At the r2SCAN+rVV10 level, amorphous (Ta0.56Nb0.44)2O5 (remark: a learned potential made the glass) shows a mean Z*_Nb of 6.17 e, a mean Z*_O of -2.52 e and a mean Z*_Ta of 6.32 e.

At the r2SCAN+rVV10 level, amorphous gallium-germanium-selenium-sulfur (20 at.% Ga, 18 at.% Ge, 12 at.% Se and 50 at.% S) (remark: a learned potential made the glass) shows a mean Z*_Ga of 2.46 e, a mean Z*_Ge of 2.55 e, a mean Z*_S of -1.58 e and a mean Z*_Se of -1.35 e.

At the r2SCAN+rVV10 level, amorphous Ti71Ta16Zr13 oxide (remark: a learned potential made the glass) shows a mean Z*_O of -2.62 e, a mean Z*_Ta of 6.31 e, a mean Z*_Ti of 5.25 e and a mean Z*_Zr of 5.55 e.

According to r2SCAN+rVV10, amorphous Ti-Pb-O (cation ratio Ti:Pb = 62:38) (remark: a learned potential made the glass) has a mean Z*_O of -2.62 e, a mean Z*_Pb of 3.28 e and a mean Z*_Ti of 4.84 e.

At the r2SCAN+rVV10 level, amorphous In-Si-Zn-O (cation ratio In:Si:Zn = 64:20:16) (remark: a learned potential made the glass) shows a mean Z*_In of 3.24 e, a mean Z*_O of -2.01 e, a mean Z*_Si of 3.21 e and a mean Z*_Zn of 2.13 e.

According to r2SCAN+rVV10, amorphous As38Si29Se33 (remark: a learned potential made the glass) has a mean Z*_As of -0.16 e, a mean Z*_Se of -1.38 e and a mean Z*_Si of 1.78 e.

According to r2SCAN+rVV10, amorphous Al65Ti19Sr16 oxide (remark: a learned potential made the glass) has a mean Z*_Al of 2.79 e, a mean Z*_O of -1.98 e, a mean Z*_Sr of 2.53 e and a mean Z*_Ti of 4.10 e.

According to r2SCAN+rVV10, amorphous Nb35La34Zr31 oxide (remark: a learned potential made the glass) has a mean Z*_La of 4.40 e, a mean Z*_Nb of 5.69 e, a mean Z*_O of -2.53 e and a mean Z*_Zr of 5.11 e.